Simulation summary

Within r²SCAN + SOC, holes in Sr2CeO4 [Pbam] is found to have a Seebeck coefficient at 300 K (doping 1e+18 per cm³) of 646 μV/K, a Seebeck coefficient at 300 K (doping 1e+19 per cm³) of 449 μV/K, a Seebeck coefficient at 300 K (doping 1e+20 per cm³) of 260 μV/K and a Seebeck coefficient at 300 K (doping 1e+21 per cm³) of 120 μV/K.
Within r²SCAN and HSE06, CrGeON [Pmc2_1] (remark: signs depend on the cell's orientation) is found to have a piezoelectric strain coefficient (d15) of 0.4 pC/N, a piezoelectric strain coefficient (d24) of -2.0 pC/N, a piezoelectric strain coefficient (d31) of -0.8 pC/N, a piezoelectric strain coefficient (d32) of 7.5 pC/N and a piezoelectric strain coefficient (d33) of 9.6 pC/N.
Tl2MoOF5 [I4mm] was studied in HSE, where its sizes of the largest moments within atomic spheres (Mo) equals 0.45 μB.
Within r²SCAN, a neutral Au vacancy in Au3In2 [P-3m1] (site 2d at 1/3 2/3 0.19, Au-rich) is found to have a unrelaxed formation energy of 1.01 eV.
LaY2Ni9 [R-3m] was studied in r²SCAN, where its formation energy equals -0.32 eV per atom.
Y5RuRh2 [Pbam] was studied in r²SCAN, where its electrons per atom (filled shells, Y 4d) equals 1.9, its band centre from the Fermi level (filled shells, Y 4d) equals -2.04 eV, its electrons per atom (filled shells, Ru 4d) equals 7.6, its band centre from the Fermi level (filled shells, Ru 4d) equals -2.02 eV, its electrons per atom (filled shells, Rh 4d) equals 8.5 and its band centre from the Fermi level (filled shells, Rh 4d) equals -2.26 eV.
Within r²SCAN with HSE06 band edges, the F(O) defect in CaC2O4 [Pmna] (4h position, fractional coordinates 0, 0.47, 0.18, optimal growth conditions for forming this defect) is found to have a formation energy with Fermi level at valence band top (charge +1) of -0.36 eV and a formation energy with Fermi level at valence band top (charge 0) of 2.32 eV.
N-type carriers in ZnAl2Se2S2 [C2] was studied in r²SCAN + SOC, where its Seebeck coefficient at 600 K (doping 1e+18 per cm³) equals -450 μV/K, its Seebeck coefficient at 600 K (doping 1e+19 per cm³) equals -259 μV/K and its Seebeck coefficient at 600 K (doping 1e+20 per cm³) equals -124 μV/K.
The Ce(Zr) defect in reidite (ZrSiO4) [I4_1/a] (in the growth environment that most promotes this defect) was studied in r²SCAN with HSE06 band edges, where its formation energy with Fermi level in mid gap equals 0.74 eV.
Within Boltzmann equation in r²SCAN, GePo2O6 [P2_1/c] is found to have a share of the lattice thermal conductivity that is tunnelling between modes at 300 K by the Boltzmann equation in r2SCAN of 5.61 %, a ratio of the best direction's lattice thermal conductivity to the worst's at 300 K by the Boltzmann equation in r2SCAN of 2.55, a lattice thermal conductivity in its worst direction at 300 K by the Boltzmann equation in r2SCAN of 2.87 W/(m K), a mean width of the phonons, as a share of their frequency, at 300 K by the Boltzmann equation in r2SCAN of 1.66 % and a mean lattice thermal conductivity in r2SCAN at 300 K of 4.53 W/(m K).
Within r²SCAN+rVV10, Sr5YS6 [C2/m] is found to have a colour CIELAB (L*) of 36, a colour CIELAB (a*) of -2, a colour CIELAB (b*) of -10 and a colour CIELAB (C*) of 10.
Cmcm BaPd(010) deposited on P3_121 Te(10-10) was studied in r²SCAN+rVV10 (remark: this method failed a lab check: work of separation), where its work of separation equals 1.80 J/m².
SrLaGa2 [P2_1/m] was studied in r²SCAN, where its formation energy equals -0.59 eV per atom.
LiThNSe [R-3m] was studied in r²SCAN shifted to the HSE06 gap, where its refractive index at long wavelengths equals 2.44, its electronic permittivity equals 5.93, its refractive index at 589 nm equals 2.55, its birefringence at long wavelengths equals 0.031, its birefringence at 589 nm equals 0.032 and its Abbe number equals 17.
Within r²SCAN, ScMg2Pd3 [Cmmm] is found to have an absorption of a small sphere in water (400 to 700 nm) of 27 μm²/μm³ and an absorption of a small sphere in water (700 to 1350 nm) of 4.5 μm²/μm³.
Sc3BiTe2(001) surface [Immm] (12.4-Å-thick slab) was studied in vdW-DF3-opt2, where its work function equals 3.58 eV.
Within r²SCAN with HSE06 band edges, the Cl(O) defect in wolframite-type GaTaO4 (4g site at (0.23, 0.11, 0.92), under growth conditions most favorable to the defect) is found to have a formation energy with Fermi level in mid gap of 1.57 eV.
Within r²SCAN, HoNi4P2 [P4_2/mnm] is found to have a percent change of axes for 1 percent of volume (a) of 0.37 and a percent change of axes for 1 percent of volume (c) of 0.26.
NiAs2O4 [P4_2/mbc] was studied in r²SCAN+U and HSE06, where its electronic permittivity equals 3.91, its ionic permittivity equals 4.17, its refractive index equals 1.98, its birefringence equals 0.133, its reflectance below the gap equals 0.108 and its electronic polarisability equals 11.3 Å³ per formula unit.
Zr13Bi3 [Amm2] was studied in r²SCAN, where its resistivity times mean free path along worst axis equals 51.6 ×10⁻¹⁶ Ω m².
BaIr2Zn [R3m] was studied in r²SCAN, where its sizes of spin moments (with spin-orbit coupling, Ir) equals 0.34 μB and its net spin moment (with spin-orbit coupling) equals 0.65 μB per formula unit.
Within HSE06 + SOC, mobile holes (h⁺) in NiSi3P4 [I-42m] is found to have a Seebeck coefficient at 600 K (doping 1e+18 per cm³) of 635 μV/K, a Seebeck coefficient at 600 K (doping 1e+19 per cm³) of 439 μV/K, a Seebeck coefficient at 600 K (doping 1e+20 per cm³) of 254 μV/K and a Seebeck coefficient at 600 K (doping 1e+21 per cm³) of 114 μV/K.
Within r²SCAN, ZrFe [Cmcm] is found to have a formation energy of 0.02 eV per atom.
Within r²SCAN + SOC, n-type carriers in LuCuO2 [R-3m] is found to have a Seebeck coefficient at 900 K (doping 1e+18 per cm³) of -657 μV/K, a Seebeck coefficient at 900 K (doping 1e+19 per cm³) of -460 μV/K, a Seebeck coefficient at 900 K (doping 1e+20 per cm³) of -277 μV/K and a Seebeck coefficient at 900 K (doping 1e+21 per cm³) of -144 μV/K.
RuNi [Pmmn] was studied in HSE, where its density of states within about 0.2 eV of the Fermi level equals 0.739 states/eV per atom and its mean Fermi velocity equals 4.777 10⁵ m/s.
Zn substituting for Sn (site 2 of 3) in La4GaSn3 [Pmm2] (1 in 12) was studied in r²SCAN, where its lattice constant a equals 4.408 Å, its lattice constant b equals 4.785 Å, its lattice constant c equals 11.84 Å, its mean distance from the doped site to its 2 nearest neighbours equals 2.714 Å and its change in volume per atom equals -0.658 %.
CsAu2PSe4 [I222] was studied in r²SCAN+rVV10, where its energy above hull equals 48 meV/atom, its cohesive energy equals 3.26 eV/atom, its density equals 6.07 g/cm³ and its formation energy with spin-orbit coupling equals -0.405 eV/atom.
A15 Cr3Si was studied in DFT-LDA, where its spin moment of Cr equals 0.00 μB.
Within r²SCAN, rock-salt ScS [Fm-3m] (remark: metallic, and in good metals electrons carry most of the heat) is found to have an electronic thermal conductivity by Wiedemann Franz at 300 K of 22 W/(m K), a bulk over shear modulus of 1.82, a longitudinal sound speed of 7.16 km/s, a transverse sound speed of 4.03 km/s, a mean sound speed of 4.49 km/s, a Debye temperature of 513 K and a minimum lattice thermal conductivity of 1.2 W/(m K).
Within r²SCAN+rVV10, Fd-3m MgSc2S4(110) deposited on Cmcm Ta3N5(001) is found to have a work of separation of 0.93 J/m², a shortest distance across of 2.19 Å and an interface dipole of 0.56 eV.
Within HSE, Cu9Cd3SnSb3Se12S [R3] is found to have a formation energy of -0.39 eV per atom.
Within r²SCAN+rVV10, Pbam Y4C5(110) deposited on Fd-3m Lu2Ti2O7(100) (remark: this method failed a lab check: work of separation) is found to have a work of separation of 1.97 J/m².